formula & symmetry & functional & remark & result \\
\hline
Y8IrSi15 & P-6m2 & r²SCAN+rVV10 & - & density of states within about 0.4 eV of the Fermi level 0.384 states/eV per atom \\
AgBiCl$_{2}$S & Cmcm, No. 63 & DFT (r2SCAN) & - & bulk over shear modulus 2.50; longitudinal sound speed 3.36 km/s; transverse sound speed 1.72 km/s; mean sound speed 1.92 km/s; Debye temperature 198 K; minimum lattice thermal conductivity 0.45 W/(m K) \\
BaHoCo4O7 & Cmc21 & hybrid DFT (HSE06) & 4f levels left out & theoretical band gap 2.15 eV \\
Ca2Sn3O8 & C2/m & an optimally tuned hybrid with spin-orbit coupling & - & theoretical band gap 5.32 eV \\